Task: estimate the r2SCAN+rVV10 result for a film of Ba3V2O8(01-15) (R-3m) on Ba3As2O8(01-15) (R-3m), fit 2.
Answer: work of separation 1.60 J/m², shortest distance across 2.58 Å and interface dipole 0.0256 eV

When CuGaTe2 (I-42d) is measured, the formation enthalpy is -168.2 kJ/mol.
Q: What does r2SCAN+rVV10 give for chalcopyrite copper gallium telluride?
A: The formation energy is -0.3 eV per atom.

Task: estimate the r2SCAN+DMFT at 600 K with a fixed double counting result for Co2Ni13 (space group P-1, no. 2).
Answer: magnetic ions' share of the states at the poorer edge of the gap by DMFT, taken as 0 if there is no gap or a wide band sets it 0.00 % and mean lasting moment of the Co atoms by DMFT 0.97 μB

Q: What does r2SCAN+rVV10 with HSE06 band edges give for a film of InGaAs2(112) (P-4m2) [zincblende (110)] on InSb(110) (F-43m)?
A: The valence offset (film less substrate) is -0.101 eV and the conduction offset (film less substrate) is 0.369 eV.

Measurements on CdTe (zinc blende, F-43m) find a band gap of 1.5 eV.
Q: What does optB88-vdW give for cadmium telluride (space group R3m, no. 160)?
A: The computed smallest direct gap is 0.631 eV.

Q: What does r2SCAN meta-GGA give for Cu15Sr2Zn2 (space group R-3m, no. 166)?
A: The colour CIELAB (L*) is 84, the colour CIELAB (a*) is 5, the colour CIELAB (b*) is 5 and the colour CIELAB (C*) is 6.

Q: What does HSE06+SOC give for IrGa3 (space group P42/mnm)?
A: The undoped conductivity over relaxation time (300 K) is 2.3 ×10¹⁸ per Ω m s, the undoped conductivity over relaxation time (600 K) is 4.9 ×10¹⁸ per Ω m s and the undoped conductivity over relaxation time (900 K) is 8.4 ×10¹⁸ per Ω m s.

Q: What does r2SCAN meta-GGA give for Lu2O11Te4 (space group C2/c, no. 15)?
A: The formation energy is -2.0 eV per atom.